DFT results

| Crystal | Case | Method | E_form at the VBM (q = 0) [eV] | E_form at the VBM (q = -2) [eV] |
|---|---|---|---|---|
| rutile HfO₂ | oxygen self-interstitial, optimal growth conditions for forming the defect | r²SCAN with HSE06 band edges | 2.75 | 7.00 |